Computed values

formula, space group, functional, result
Fe₂ThPaN₄, "P4/mmm, no. 123", DFT (r2SCAN), volume of the unit cell (8 atoms) 98.40 Å³
triberyllium diphosphide, "Cmmm, no. 65", r2SCANh, volume of the unit cell 263.2 Å³; number of atoms in the cell 20
Ta₂Al₃, "Fdd2, no. 43", DFT (r2SCAN), volume of the unit cell 640.4 Å³; number of formula units Z 8
ThOsBr, "P3̄m1, no. 164", r2SCAN+rVV10, volume of the unit cell 169.5 Å³; number of formula units Z 2; volume per atom 28.25 Å³
Ta₅NbCd₃Ag, "Amm2, no. 38", DFT (r2SCAN), volume of the unit cell (Z = 2) 373.8 Å³
SrAu₅, "P6/mmm, no. 191", DFT-PBE, volume of the unit cell 131.3 Å³; number of formula units Z 1
Ni₆Cu₄AlGa, "C2/m, no. 12", SevenNet-l3i5 (machine-learned potential), volume of the unit cell 273.2 Å³; number of formula units Z 2
TiFe₇Si₂, "R3̄m, no. 166", r2SCAN+rVV10, "volume of the unit cell (hexagonal axes, Z = 3) 334.2 Å³; volume per atom 11.14 Å³"
NaTiSSe, "Pmm2, no. 25", PET-OMat-S (machine-learned potential), volume of the unit cell (Z = 1) 108.5 Å³
BaAl₂SnO₆, "R32, no. 155", rigid-ion Morse (force field), volume of the unit cell (hexagonal axes) 331.8 Å³; number of atoms in the cell 30; volume per atom 11.06 Å³
Au2Bi, Fd-3m, DFT-PBEsol, volume of the unit cell 501.0 Å³; number of atoms in the cell 24
Cu₂ZnGeSeS₃, "Cm, no. 8", DFT (r2SCAN), volume of the unit cell (Z = 2) 308.3 Å³
AuGaAl, F-43m, DFT (r2SCAN), volume of the unit cell (Z = 4) 219.2 Å³; volume per atom 18.27 Å³
LuMgSn₂, "P4/nmm, no. 129", PET-OMAD-S (machine-learned potential), volume of the unit cell (8 atoms) 189.3 Å³
SrPbTi₂O₆, "P4/mmm, no. 123", DFT (r2SCAN), volume of the unit cell (10 atoms) 121.1 Å³; volume per atom 12.11 Å³
Ir₄Ni₄Pd, "I4/mmm, no. 139", HSEsol, volume of the unit cell 228.1 Å³; number of atoms in the cell 18